Calculated properties

- Co3B2 (P-1): r2SCAN unit cell volume 329.6 Å³, number of formula units Z 8
- Cd3S2Te (P3m1): HSE06 unit cell volume 171.2 Å³, number of formula units Z 1
- arsenic trisulfide (C2/m, #12): PET-OMat-S+D3(BJ) (machine-learned potential) unit cell volume 416.1 Å³, number of atoms in the cell 20, volume per atom 20.81 Å³
- AgMgCl3 (R-3, #148): HSE06 unit cell volume (hexagonal axes) 684.5 Å³, number of formula units Z 6
- orthorhombic calcium hafnate (Pnma, #62): PBE0 unit cell volume 254.4 Å³, number of atoms in the cell 20, volume per atom 12.72 Å³
- rutile-type iridium oxide: PET-MAD-S 1.6 (machine-learned potential) unit cell volume 63.86 Å³, number of formula units Z 2, volume per atom 10.64 Å³
- Zn3Au2Ni (P4/mmm, #123): r2SCAN unit cell volume 85.62 Å³, number of formula units Z 1, volume per atom 14.27 Å³
- AgAl3 (Cmcm): PBEsol unit cell volume 261.5 Å³, number of formula units Z 4, volume per atom 16.34 Å³
- IrHfSb (P42/mmc, #131): r2SCAN unit cell volume (6 atoms) 128.2 Å³, volume per atom 21.37 Å³
- Mn3Rh2O8 (Cmce): PBE+U unit cell volume (52 atoms) 598.5 Å³
- SrMg6Ag2 (P4/mmm): r2SCAN unit cell volume 215.0 Å³, number of atoms in the cell 9
- Ge5C (P3m1): PBEsol unit cell volume 115.4 Å³, number of formula units Z 1, volume per atom 19.23 Å³
- ZrHfSr2O6 (P4/mcc, #124): MACE-MPA-0 (machine-learned potential) unit cell volume 283.7 Å³, number of formula units Z 2
- arsenic telluride (C2/m, #12): PET-OMAD-S+D3(BJ) (machine-learned potential) unit cell volume (Z = 4) 513.3 Å³
- InZrPt2 (Fm-3m, #225): r2SCAN unit cell volume 289.3 Å³, number of formula units Z 4, volume per atom 18.08 Å³
- Cs3NiO6 (P-1, #2): r2SCAN+U unit cell volume (Z = 2) 452.8 Å³